{"formula": "ErFeZn2", "sg": "C2", "xc": "DFT (r2SCAN)", "formation energy from the elements [eV atom⁻¹]": -0.25}